Computed values

formula  symmetry  system  theory  remark  result  measured
orthorhombic Ag3PSe4  Pmn2_1  (001) biaxial strain, ε = +3%  r²SCAN  -  energy difference ΔE with respect to the unstrained lattice 10.15 meV per atom; average in-plane stress (tensile positive) 2.178 GPa  -
tetragonal Ta4NiCo  I422  +0.5% [001] uniaxial strain  HSE06  -  lowest q = 0 optical phonon frequency ν_opt (minus sign if imaginary) -38.33 1/cm  -
hexagonal HfZrCGe  P-6m2  -  HSE06  -  lowest q = 0 optical phonon frequency ν_opt (minus sign if imaginary) 65.22 1/cm  -
K2Na2IrO4  P21/c  -  r²SCAN  -  electron effective mass mn* (density of states) 21 m0; conduction band effective density of states Nc at 300 K 2.3e+21 cm⁻³; energy separation to the next conduction band of the same spin 0.00 eV; effective hole mass for density of states calculations 24 m0; effective density of states in the valence band at 300 K 3e+21 cm⁻³; VB1–VB2 splitting in the spin channel of the VBM 0.00 eV  -
orthorhombic Ca2InSbN4  Pmn2_1  -  HSE06  -  largest principal value of the lattice thermal conductivity tensor at 300 K (HSE06, phonon BTE) 23.41 W/m-K  -
orthorhombic Ba2Al2O5  Pbca  -  Boltzmann equation in r2SCAN  -  wave-like tunneling fraction of the lattice thermal conductivity at 300 K from the Boltzmann transport equation with r2SCAN 31.38 %; r2SCAN BTE mode-averaged phonon linewidth normalized by frequency at 300 K 2.38 %  -
orthorhombic Ca2AgBiS4  Fmm2  -  r2SCAN shifted to the HSE06 gap  -  long-wavelength refractive index 2.92; ε∞ 8.53; n(589 nm) 3.39; birefringence in the long-wavelength limit 0.199; optical birefringence at 589 nm 0.334; photon energy hν at the 1 per micron onset of direct absorption 1.44 eV  -
γ-CoV2O6(110) surface  -  terminated by O over half a plane of O, O, V and V2O2  r2SCAN+U  -  surface relaxation Δz of the outer O atoms (relative to the slab center, outward positive) 0.00 Å  -
cubic Ba2PtAu  Fm-3m  -  r²SCAN  -  L* 71; colour parameter a* -7; b* -5; CIE 1976 a,b chroma 9  -
orthorhombic BaVS3(110) surface  -  5.7-Å-thick slab  r²SCAN  doubtful: this method may have relaxed the cell to another structure than the given one  surface energy γ 0.32 J/m^2  -
tetragonal ScMgIrPt  P4mm  -  r²SCAN  -  B0 155 GPa  -
orthorhombic Mg6In5  Cmmm  -  r²SCAN  -  reflectance at a wavelength of 450 nm 80 %; reflectance at a wavelength of 550 nm 80 %; reflectance at a wavelength of 633 nm 78 %; reflectance at a wavelength of 650 nm 77 %  -
orthorhombic La3Ni2In7  Cmmm  -  r2SCAN+DMFT at 600 K with a fixed double counting  -  minimum of the magnetic-ion character at the VBM and at the CBM (DMFT, 0 if gapless or if the gap is set by a wide band) 0.00 %  -
monoclinic ScNbO4  C2/m  -  r2SCAN+D3(BJ)-ATM  -  total (electronic + ionic) dielectric constant 20.9  -
SmTbNBr3  C2/m  -  r2SCAN+rVV10  4f levels left out  E_above_hull 5 meV per atom; density 5.97 g/cm³  -
rhombohedral SrC2O2N2  R3c  F_O, 18b site (0.17, 0.42, 0.54)  r2SCAN with HSE06 band edges  further charges may be stable  zero-phonon transition energy for hole capture by the q = -1 defect 2.93 eV; reorganisation energy λ for hole capture by a centre of charge -1 1.66 eV; average vibrational quantum for hole capture by a center of charge -1 109 meV; classical activation energy for non-radiative capture of a hole by the defect with charge -1 0.24 eV; photoluminescence peak energy for radiative recombination of a valence-band hole with the defect in charge state -1 1.27 eV; emission linewidth at 300 K for hole capture by the -1 charge state 1.01 eV  -
PtGa2 deposited on 3C-SiC(110)  -  -  r2SCAN with HSE06 band edges  this method failed its lab check  n-SBH 0.84 eV; p-SBH 1.38 eV  -
moganite-type AlPO4  P2/c  temp. 300 K  r²SCAN  -  constant-volume volumetric heat capacity ρc_v 1.94 MJ/(m³ K)  -
hexagonal Pt  P6_3/mmc  -  r²SCAN  -  bare conduction-electron plasma energy Ep 7.08 eV; lowest principal unscreened plasma frequency 5.00 eV; −Re(ε)/Im(ε) at a wavelength of 633 nm 1.2; solar absorptance αs (opaque) 19 %; T_vis of a 10 nm film 19 %; spectral extent of optical hyperbolicity 0.00 eV  Pt (Fm-3m): plasma energy 6.6 eV (300 K, infrared Drude fit)
monoclinic Y2MoO7  P2_1/c  -  r2SCAN+rVV10  -  magnetic moment per atom 0.00 μB/atom  -
PdAu8Al2  C2/m  -  r²SCAN  -  NN Au–Al separation 2.66 Å; NN Pd–Au separation 2.77 Å  -
Ag2F5  C2/m  -  HSE06  -  calculated band gap Eg 1.72 eV  -
orthorhombic Ru2CuSn  Pbcm  -  r²SCAN  -  ΔEf 0.13 eV atom⁻¹  -
Co5Ir  Amm2  -  PBEsol  -  bulk resistivity at room temperature 19.0 μΩ cm  -